DFT results

## Ge3Sn4Si [No. 8]
GFN1-xTB (tight binding) results
cell volume V: 448.4 Å³
number of formula units Z: 2